DFT results

crystal, space group, case, theory, remark, result, observed
Zn2SiTe4, "I-42m, No. 121", -, ensemble Monte Carlo (on r2SCAN's valleys corrected by HSE06), -, relative decrease in electron velocity between the peak-velocity field and twice that field 17 %; electron peak velocity v_peak 0.51 10⁷ cm/s; field strength at which the electron drift velocity rises to 90% of its maximum 55 kV/cm; μe along the field (Monte Carlo) 120 cm2/V·s; average carrier energy for electrons under a 100 kV/cm applied field 0.153 eV; average electron transit velocity for the first 50 nm traveled in a 100 kV/cm field 0.59 10⁷ cm/s, -
ZrNiPdAl5, "I4mm, No. 107", -, r2SCAN, -, reflectivity for light of wavelength 450 nm 50 %; reflectivity for light of wavelength 550 nm 51 %; reflectivity for light of wavelength 633 nm 55 %; reflectivity for light of wavelength 650 nm 55 %, -
Pb4CdTe5(100) slab, "C2/m, No. 12", 11.6 Å thin film, HSE06, -, calculated band gap 0.8 eV, -
C11b Cr2Al, I4/mmm, -, HSE06, -, c44 135.7 GPa; Poisson's ratio (Voigt–Reuss–Hill average) 0.231; isotropic aggregate VP 8.055 km s⁻¹; aggregate shear-wave velocity VS 4.761 km s⁻¹; θD^el 682.4 K, -
Sr6CoRu2O12, "C2/m, No. 12", -, HSE06, -, calculated band gap 1.7 eV, -
CoPtGe2Si2, "R-3m, No. 166", -, LDA, doubtful: it includes the strain energy of another functional's geometry, ΔHf -0.4 eV atom⁻¹, -
ThNbN3, "Cmcm, No. 63", -, r2SCAN, -, average net Bader charge per Th atom 2.56 e; average net Bader charge per Nb atom 2.29 e; average net Bader charge per N atom -1.62 e, -
PdGe, "P63/mmc, No. 194", -, r2SCAN, -, interband imaginary permittivity ε″ at 3 eV 8.2; interband imaginary permittivity ε″ at 5 eV 8.9, -
Sr2ScGaS5, "Cmc21, No. 36", -, r2SCAN, -, energy above hull (E_hull) 13 meV/atom; cohesive energy (E_coh) 4.77 eV atom⁻¹; mass density 3.62 g cm⁻³, -
NdN, "Fm-3m, No. 225", -, BLYP, -, a-axis lattice constant 5.229 Å, a = 5.132 Å (B1)
TiNb3O6, "R-3, No. 148", -, r2SCAN+U+rVV10, -, bulk modulus 167 GPa, -
Mg4Sb2O9, "P-3c1, No. 165", H interstitial, DD-RSH-CAM, further charges may be stable, (+1/-1) charge transition level above the VBM 5.76 eV; (+1/-1) charge transition level below the CBM 0.90 eV, -
Rb4HgF6, "R-3c, No. 167", -, r2SCAN, -, energy above hull (E_hull) 0.0 meV/atom; cohesive energy (E_coh) 3.36 eV atom⁻¹; mass density 4.88 g cm⁻³; SOC-corrected formation energy -2.565 eV atom⁻¹, -
ordered Rb2S0.5Se0.5, "P4/mmm, No. 123", -, LDA, -, static dielectric constant 6, -
K2CeNp2S6, "C2/m, No. 12", -, r2SCAN+rVV10, -, energy above hull (E_hull) 38 meV/atom; cohesive energy (E_coh) 5.11 eV atom⁻¹; mass density 4.60 g cm⁻³; SOC-corrected formation energy -1.947 eV atom⁻¹, -
TaPdGe, "P-6m2, No. 187", -, r2SCAN, -, "DOS near EF (about ±0.2 eV) 0.667 states/eV per atom; free-carrier plasma energy averaged over all directions 4.201 eV; intraband plasma frequency ωp (E ∥ ab) 4.076 eV; ħω_p,c 4.441 eV; bulk resistivity × MFP, directional mean 11.68 10⁻¹⁶ Ω m²; bulk resistivity × MFP, basal plane 12.65 10⁻¹⁶ Ω m²", -